DFT results

orthorhombic Gd2TiO5 by r2SCAN+U with independent particles and r2SCAN+U's gap, at 589 nm -> double refraction at 589 nm (if that is longer than the direct-gap wavelength) 0.022, real part of the refractive index at 589 nm (provided the direct gap exceeds the photon energy) 2.18